Compound, Space group, System, Theory, Remark, Result
Ca₃AsN, Pnma, "Se atom occupying an As lattice site (SeAs), optimal growth conditions for forming the defect", r²SCAN with HSE06 band edges, further charges may be stable, E_form at the VBM (q = +1) -0.91 eV; E_form at the VBM (q = 0) 0.78 eV
intermetallic Ta₄Ru₅In, P4/mmm, 99Ru Mössbauer effect, DFT (r2SCAN), -, mean IS (vs. metallic Ru) -0.15 mm/s